DFT results

MACE-MPA-0 (machine-learned potential) gives Mg2HgSeTe2 (space group #8) a ΔH_f of -0.74 eV/atom.
r2SCAN+rVV10 gives HgCdTe2 (space group #60) an electron effective mass along c of 0.19 m0, an electron effective mass along a of 0.20 m0 and an electron effective mass along the b axis of 3.4 m0.
r2SCAN+U gives Rb2KUBr8 (space group #10) a ΔH_f of -1.64 eV/atom.
r²SCAN predicts that BaNi2In (space group #51) has an interband imaginary permittivity ε″ at 3 eV of 8.7 and an interband imaginary permittivity ε″ at 5 eV of 4.1.
r²SCAN predicts that CuMgAuO2 (space group #38) has a total magnetic moment per atom of 0.02 μ_B/atom.
HSE predicts that LiHgPS4 (space group #82) has a theoretical VBM–CBM gap of 3.35 eV.
r²SCAN gives Cs2Tl4O7 (space group P-31m) a m_e* (DOS) of 0.17 m0, a N_C (300 K) of 1.8e+18 cm^-3, an energy separation between the two lowest conduction bands of 3.01 eV, a hole effective mass of 2.8 m0, a density of states effective mass of holes of 7.7 m0 and a N_v at 300 K of 5.4e+20 cm^-3.
r2SCAN+U gives the (110) manganese(II) metavanadate surface (space group #15) (outermost layer O (out of VO), subsurface V (out of VO) and 2 O) a specific surface energy of 0.38 J m-2.
r2SCAN+rVV10 gives CaY3Te4 (space group #221) a minimum plasma energy over polarizations of 5.01 eV, an E_p,mid/E_p,max of the three principal plasma energies of 1, a solar absorptivity of a planar surface of 49 %, a luminous transmittance in daylight (200 nm film) of 12 %, a plasmonic FOM (−Re ε/Im ε) at 555 nm of 0.00 and a reflectance R at λ = 555 nm of 6 %.
r2SCAN+rVV10 predicts that LaBiSe3 (space group #62) has an energy above the convex hull of 22 meV/atom, a cohesive energy of the solid of 4.35 eV/atom, a crystallographic density D_x of 7.12 g/cm^3 and a formation enthalpy with spin-orbit coupling of -1.317 eV/atom.
SCAN+rVV10 predicts that a neutral vacancy on the Ge sublattice in Ti10Ge3Si3 (space group #189) (calculated in a cell of 32 atoms) has a density of states within about 0.4 eV of the Fermi energy of 0.782 states/eV per atom.
HSE12s predicts that Ca2Ag4ZnAl3 (space group P-4m2) has a density of states within about 0.4 eV of the Fermi energy of 0.443 states/eV per atom.